| Compound | Space group | Method | Unit-cell volume (20 atoms) [Å³] | Volume per atom [Å³] |
|---|---|---|---|---|
| Ba4LaS5 | I4/m | r²SCAN+rVV10 | 613.8 | 30.69 |